Simulation summary

Formula  System  Theory  Remark  Result
bodieite (Bi2(SO4)(TeO3)2)  tellurium-site vacancy, Δμ at the growth limit of lowest defect ΔH_f  r2SCAN with HSE06 band edges  further charges may be stable  defect formation energy at the valence band maximum (q = -4) 13.03 eV
β-silicon nitride  substitutional germanium on the silicon site neighboring substitutional titanium on the silicon site  HSE  Ge_Si–Ti_Si(-3) has rearranged away from the named sites; some electrons of Ge_Si–Ti_Si(-3) may be the host's own  (-1/-3) thermodynamic transition level above the valence band edge 5.02 eV; (-1/-3) thermodynamic transition level below the conduction band edge 0.76 eV